DFT results

Task: estimate the HSE06 with r²SCAN's spin-orbit shift result for a vertical ScOBr/W0.5Mo0.5Te2 heterostructure of monolayers.
Answer: theoretical band gap Eg of W0.5Mo0.5Te2 1.29 eV and theoretical band gap Eg of ScOBr 4.83 eV

Task: estimate the HSE06 with r²SCAN's spin-orbit shift result for a vertical InOCl/GeSe heterostructure of monolayers.
Answer: theoretical band gap Eg of GeSe 1.82 eV and theoretical band gap Eg of InOCl 4.25 eV

Task: estimate the HSE06 with r²SCAN's spin-orbit shift result for SnS on In2Se3-down.
Answer: theoretical band gap Eg of In2Se3-down 1.504 eV and theoretical band gap Eg of SnS 2.126 eV

Task: estimate the HSE06 with r²SCAN's spin-orbit shift result for a vertical SnS/SnSb2Te4 heterostructure of monolayers.
Answer: theoretical band gap Eg of SnSb2Te4 0.585 eV and theoretical band gap Eg of SnS 2.13 eV